compound, symmetry, system, functional, remark, result
InBaK2As2, Pmc21, -, r2SCAN+rVV10, -, electric field gradient V_zz at Ba 14.9 ×10²¹ V/m²; asymmetry parameter of the electric field gradient at Ba 0.20; magnitude of C_Q(Ba) 85.2 MHz; maximum barium nuclear quadrupole resonance (NQR) frequency 42.9 MHz; electric field gradient V_zz at In 4.36 ×10²¹ V/m²; asymmetry parameter of the electric field gradient at In 0.97
CsTl2Bi, Pmmn, -, r2SCAN+rVV10, -, optical absorption per unit volume of a small spherical particle in water between 400 and 700 nm 11 μm²/μm³; optical absorption per unit volume of a small spherical particle in water between 700 and 1350 nm 3.1 μm²/μm³
alpha-GaAgO2, -, "neutral vacant O site (Va(O)), O-rich limit", r²SCAN, -, defect formation energy (no ionic relaxation) 4.53 eV; change in net magnetic moment 0.0 μ_B
Hf4GaC2P, P-6m2, -, r²SCAN, -, Hf-5d N(E_F) per eV per Hf atom 0.48; Ga-4s N(E_F) per eV per Ga atom 0.019; Ga-4p N(E_F) per eV per Ga atom 0.18; C-2p N(E_F) per eV per C atom 0.058; P-3p N(E_F) per eV per P atom 0.16
Rb2Cs3I5, C2/m, -, r2SCAN+rVV10, -, calculated minimum vertical band gap in the presence of SOC 4.10 eV
CoFe3Nb2, P63/mmc, -, r²SCAN, -, elongation ratio of the Wulff shape 1.022; flatness of the minimum-surface-energy crystal shape 1; percentage of total facet area from the dominant form in the equilibrium morphology 31 %; weighted surface energy γ̄ (Wulff shape) 2.65 J/m2; E_f of a 5 nm nanoparticle 0.232 eV/atom; Wulff shape sphericity Ψ 0.98
Ge3Te2S, P-3m1, -, r2SCAN+rVV10, -, ΔH_f -0.04 eV/atom
MnZnPbF6, P-31c, -, HSE06, -, calculated smallest direct gap 4.70 eV; bandgap calculated with spin–orbit coupling (SOC) 4.18 eV
La2AgAu3, Fmmm, -, r²SCAN, -, 5d-projected electron count per Au site in the occupied bands 9.6; barycentre of the filled part of the Au 5d band referenced to the Fermi energy -4.69 eV
SnSrS3, Pnma, "Li replacing Sr (Li(Sr)), under the most favorable growth conditions for the defect", r2SCAN with HSE06 band edges, further charges may be stable, E_form (E_F at midgap) 0.96 eV
Ga4CdZnO8, C2/m, -, r²SCAN, -, ΔH_f -1.84 eV/atom
YOI on MoSi2N4, -, -, HSE06 with r2SCAN's spin-orbit shift, -, calculated energy gap of MoSi2N4 2.40 eV; calculated energy gap of YOI 4.44 eV
In2Pd4Ba3, C2/m, -, r²SCAN, -, "unscreened intraband plasma energy 3.23 eV; minimum principal-axis bare plasma energy ħω_p,min 1.98 eV; lowest plasmon energy 8.75 eV; LSPR quality factor −ε′/ε″ (λ = 633 nm) 0.34; fraction of incident sunlight absorbed by an opaque specimen 43 %; visible transmittance T_vis at a film thickness of 10 nm 43 %"
junction between InAsSb (Sb content 31.25%) and AlGaSb (Al content 87.5%) grown on InAs(110), -, -, HSE06 + spin-orbit coupling, -, conduction-band offset (Al0.875Ga0.125Sb minus InAs0.6875Sb0.3125) 1.143 eV; valence-band offset (InAs0.6875Sb0.3125 minus Al0.875Ga0.125Sb) 0.098 eV; calculated energy gap of InAs0.6875Sb0.3125 0.079 eV; calculated energy gap of Al0.875Ga0.125Sb 1.320 eV
Pd9Mn2Cr, P4/mmm, -, r²SCAN, -, electric field gradient V_zz at Cr 0.50 ×10²¹ V/m²; asymmetry parameter of the electric field gradient at Cr 0.00; magnitude of C_Q(Cr) 1.80 MHz; maximum chromium nuclear quadrupole resonance (NQR) frequency 0.900 MHz; electric field gradient V_zz at Mn -0.06 ×10²¹ V/m²; asymmetry parameter of the electric field gradient at Mn 0.00
V2Zn4O9, P21, -, HSE06, -, calculated E_gap 4.25 eV
MoSi2(110) (I4/mmm)/Sr2PdO3(001) (Immm) junction, -, -, r2SCAN+rVV10, -, minimum interfacial distance 2.24 angstrom; interface dipole (ID) 1.88 eV
Hf2UBa3O9, P-3m1, -, r2SCAN+U, -, valence-band hole effective mass within the ab plane 3.4 mₑ
"amorphous O-Hf-Si-N (18.2 at.% Hf, 18.2 at.% Si and 18.2 at.% N, balance O)", -, "Zr replacing Hf (Zr(Hf)), avg. over sites", HSE06, this method failed its lab check in oxides; a learned potential made the glass, acceptor ionization energy (0/−) 3.82 eV; E_CBM - E(0/−) 0.57 eV
MnCa4O5, I4/m, -, r2SCAN+U, -, K/μ 1.57; longitudinal sound velocity v_L 7.83 km/s; transverse speed of sound 4.60 km/s; average sound speed v_avg 5.10 km/s; Debye characteristic temperature 642 K; minimum lattice contribution to the thermal conductivity 1.7 W/(m·K)
AuCuSc4Hf2, Pmmm, superlattice with a 1 + 1 repeat, BEEF-vdW, -, DOS within ~0.4 eV of E_F 1.161 states/eV per atom
Al3CrLa2, R-3m, -, r²SCAN, -, ΔH_f -0.40 eV/atom
Sn7Mn8La21C12, Fm-3m, -, r²SCAN, "With all its spins parallel, the crystal lies 13 meV per spin above this order in r2SCAN, which is far less than in the model. So its spins don't follow the model, and none of these values can be relied on", average spin moment per Mn atom including induced moments 2.25 μ_B
C7H9CoNO7, P-1, -, r2SCAN+U+rVV10, -, effective hole mass 8° away from the [1−10] direction 1.5 mₑ; effective hole mass 15° away from the [110] direction 2.8 mₑ